First-principles data

C₂₀H₁₆Cl₂O₄S₂ (space group #2) by r2SCAN+rVV10 => hole mass 7° off [011] 1.6 m0, valence-band hole effective mass at an angle of 21° to the reciprocal axis a* 5.0 m0, hole mass 22° off [11̄1] 7.2 m0
RbNbOBr4 (space group C2) by r2SCAN+rVV10 => hole band mass in a direction inclined at 11° to [100] 3.4 m0, m_h at 11° to the (001) plane normal 4.1 m0, hole effective mass along the b axis 6.8 m0
Mg₂CoWO₆ (magnesium cobalt tungsten oxide) (space group #146) by r2SCAN+U => hole eff. mass (ab plane) 5.0 m0, hole mass parallel to the c-axis 16 m0
Cl (space group #64) by r2SCAN+rVV10 => hole effective mass along the b axis 2.2 m0, hole effective mass along the a axis 4.6 m0, hole mass parallel to the c-axis 4.8 m0
PtC10N2H8Cl4 (space group P-1) by r2SCAN+rVV10 => hole effective mass at 3° from the b axis 24 m0
C₂₄H₁₆Cl₂Cu₂N₂O₂ (space group #2) by r2SCAN+rVV10 => hole band mass in a direction inclined at 11° to [100] 4.7 m0, hole effective mass at 7° from the b axis 9.6 m0
Sn4I7Br (space group P3m1) by r2SCAN+rVV10 => hole eff. mass (ab plane) 2.6 m0, hole mass parallel to the c-axis 4.4 m0
N₂H₈TiF₆ (space group #164) by r2SCAN+rVV10 => hole eff. mass (ab plane) 17 m0, hole mass parallel to the c-axis 9.8 m0
Y₂CaK₇B₁₅O₃₀ (space group #155) by r²SCAN => hole eff. mass (ab plane) 6.7 m0, hole mass parallel to the c-axis 7.7 m0
ordered K₀.₅Na₁.₅AgP (space group #6) by r²SCAN => hole effective mass along the b axis 0.61 m0, effective mass of holes at 12° to the c-axis 1.2 m0, valence-band hole effective mass at an angle of 12° to the reciprocal axis a* 2.2 m0
Tl₃CaMn₂Cl₉ (thallium calcium manganese chloride) (space group #164) by r2SCAN+U+rVV10 => hole eff. mass (ab plane) 5.3 m0, hole mass parallel to the c-axis 21 m0
H₁₀O₈Se (space group #114) by r2SCAN+rVV10 => hole eff. mass (ab plane) 21 m0